Simulation summary

## trigonal BaBVO₅ (P3₂21)
r²SCAN results
total magnetic moment: 0.00 μB/formula unit

## RbNiO2 (I-42d)
r²SCAN results
magnetic moment: 0.00 μB per formula unit

## tetragonal BeTe₂ (P4̄2₁m)
rVV10 results
magnetic moment: 0.00 μB/formula unit

## VCl3 (R-3)
PBE+D3(BJ) results
total magnetic moment per formula unit: 2.0 μB